Computed values

Compound & Symmetry & System & Functional & Superconducting temperature by isotropic Eliashberg theory [K] & Superconducting temperature by anisotropic Eliashberg theory in r2SCAN, with any correction for spin-orbit coupling [K] & Electron-phonon coupling λ & Logarithmic mean energy of the phonons that couple in r2SCAN, with any correction for spin-orbit coupling [meV] & Sommerfeld coefficient γ in r2SCAN, with any correction for spin-orbit coupling [mJ/(mol K²)] & London penetration depth without defects in r2SCAN, with any correction for spin-orbit coupling [nm] \\
\hline
Ge$_{2}$Te$_{3}$ & P6$_{3}$/mmc, hexagonal & spin-orbit: if heavy & Eliashberg theory (on r2SCAN's linear response, with PBEsol's spin-orbit correction) & 0.6 & 0.8 & 0.49 & 9.2 & 5.61 & 76 \\